Computed values

Q: What does r2SCAN+U give for Mn3OF5 (P2/m)?
A: The energy above hull is 46 meV/atom and the density is 4.09 g/cm³.

Q: What does r2SCAN meta-GGA give for tetragonal Sr2Rh4GeSb3 (P-4m2)?
A: The volume is 21.2 Å³/atom.

Q: What does r2SCAN meta-GGA give for cubic Ca3Pd6In2 (Im-3m)?
A: The interband ε2 (3 eV) is 13 and the interband ε2 (5 eV) is 3.4.

Q: What does r2SCAN meta-GGA give for PdSi on GaAs(001)?
A: The interface energy is 0.829 J/m².

Task: estimate the r2SCAN meta-GGA result for Ni9In6Ga2Sn (P6/mmm).
Answer: net magnetic moment 0.00 μB/atom

Task: estimate the r2SCAN meta-GGA result for monoclinic Ti2S3 (P2_1/m).
Answer: interband ε2 (0.5 eV) 55, interband ε2 (0.75 eV) 46, interband ε2 (1 eV) 26, interband ε2 (1.25 eV) 11, interband ε2 (1.5 eV) 6.6 and interband ε2 (2 eV) 6.9

Task: estimate the r2SCAN+U result for monoclinic HfTi3O5 (Cm).
Answer: formation energy -2.95 eV/atom

Task: estimate the r2SCAN meta-GGA result for a hexagonal Rh5B4(10-19) slab (P6_3/mmc).
Answer: work function 4.88 eV

Task: estimate the r2SCAN+U result for monoclinic Sr2YMoO6 (C2/m).
Answer: Neel temperature 19 K, mean field temperature 43 K, Curie Weiss temperature -41 K, magnon bandwidth 23 meV, fastest magnon speed 16 km/s and slowest magnon speed 1.4 km/s

Q: What does HSE06 hybrid DFT give for monoclinic KLiPbO3 (P2_1/m)?
A: The computed band gap is 2.68 eV.

Task: estimate the r2SCAN+U result for trigonal K3U2ZrO9 (P3m1).
Answer: formation energy -3.14 eV/atom

Q: What does r2SCAN+rVV10 give for amorphous Ge44In11Se26Te19 (remark: a learned potential made the glass)?
A: The harmonic heat capacity (500 K) is 0.275 J/(g K) and the harmonic heat capacity (600 K) is 0.276 J/(g K).

Q: What does r2SCAN meta-GGA give for tetragonal ScIr2Zn (P4/mmm)?
A: The nearest neighbours (Ir–Zn) is 2.71 Å and the nearest neighbours (Sc–Ir) is 2.71 Å.

Task: estimate the PBEsol+SOC result for Y3FeAl5 (P-62m) (remark: not the ground state).
Answer: net magnetic moment 0.14 μB/atom

Q: What does r2SCAN meta-GGA give for Ba2Pd3Ga4Ge (P-4m2)?
A: The electrons per atom (filled shells, Ga 4p) is 2.2, the band centre from the Fermi level (filled shells, Ga 4p) is -2.82 eV, the electrons per atom (filled shells, Ge 4s) is 1.4, the band centre from the Fermi level (filled shells, Ge 4s) is -8.29 eV, the electrons per atom (filled shells, Ge 4p) is 2.9 and the band centre from the Fermi level (filled shells, Ge 4p) is -3.26 eV.

Task: estimate the GGA-PBEsol result for Zn7Se4S2Te (Cm).
Answer: volume 22.1 Å³/atom